{"compound": "CsK3S2", "space_group": "P-4m2", "method": "r²SCAN", "density ρ [g/cc]": 2.351, "nearest-neighbor distance averaged over all atoms [angstrom]": 3.281, "a-axis lattice constant [angstrom]": 5.395, "lattice constant c [angstrom]": 7.629, "average of the 8 shortest interatomic distances from the S site [angstrom]": 3.305}
{"compound": "Mn3Cu4Ge2", "space_group": "P-62m", "method": "HISS", "average DOS within approximately ±0.2 eV of the Fermi level [states/eV per atom]": 0.267, "near-EF spin polarization [%]": -13.70, "largest atomic spin magnetic moment [μ_B]": 4.210}
{"compound": "ZrRuRhAl", "space_group": "F-43m", "system": "(100)-oriented surface, ZrAl termination above RuRh", "method": "r²SCAN", "work function [eV]": 3.62}
{"compound": "AgZn2AlSe4", "space_group": "I-42m", "system": "(110) surface, ending in AgAlSe2 over Se, from the bulk band edges", "method": "r²SCAN", "surface electron affinity [eV]": 4.16}
{"compound": "Ca2CeThN4", "space_group": "P2/m", "method": "r2SCAN shifted to the HSE06 gap", "calculated absorption edge offset above Eg [eV]": 0.01, "absorption threshold for vertical transitions at α = 10 μm⁻¹ [eV]": 2.49, "optical absorption coefficient for vertical transitions at a wavelength of 589 nm [per μm]": 0.00, "η_max of an ideal 0.5 μm thick solar cell (direct transitions only) [%]": 18.1}
{"compound": "NaLi3Be2F8", "space_group": "Pmma", "method": "r2SCAN, of the electrons alone, at long wavelengths", "n_max − n_min": 0.004, "RI": 1.366}
{"compound": "TiOS", "space_group": "P2_1/m", "method": "r2SCAN+rVV10", "monolayer thickness t (top to bottom atomic plane) [angstrom]": 2.96, "strain ε of the layer when freed from the bulk [%]": 0.0, "bulk layer spacing d [angstrom]": 5.59, "shortest interlayer contact [angstrom]": 3.29}
{"compound": "Sr2Ag12Al5", "space_group": "R-3m", "method": "r²SCAN", "number of electrons in occupied 4d states per Ag atom": 9.8, "occupied Ag 4d band center relative to the Fermi level [eV]": -5.21, "number of electrons in occupied 3p states per Al atom": 2.7, "occupied Al 3p band center relative to the Fermi level [eV]": -3.35}
{"compound": "CaScSe2", "space_group": "P4/nmm", "method": "r²SCAN", "DOS at EF [per eV per atom]": 0.35}
{"compound": "Pt5SiBi", "space_group": "P4/mmm", "method": "r²SCAN", "average atomic basin volume of platinum from Bader analysis [Å³]": 18.6, "average atomic basin volume of silicon from Bader analysis [Å³]": 7.1, "average atomic basin volume of bismuth from Bader analysis [Å³]": 17.1}
{"compound": "Cu2Zn3", "space_group": "Fdd2", "method": "r²SCAN", "unscreened Drude plasma energy [eV]": 6.65, "smallest principal Drude plasma energy ħω_p [eV]": 6.11, "lowest volume plasmon energy Ep [eV]": 13.01, "LSPR quality factor −ε′/ε″ (λ = 633 nm)": 0.40, "total solar absorptance of an opaque surface [%]": 27, "visible transmittance T_vis at a film thickness of 10 nm [%]": 14}
{"compound": "Sc2ZrAg", "space_group": "Imm2", "method": "r²SCAN", "visible transmittance T_vis at a film thickness of 10 nm [%]": 25, "bandwidth of hyperbolic dispersion [eV]": 0.00, "absorptive part ε2 of the interband dielectric function averaged from 800 to 2500 nm": 43}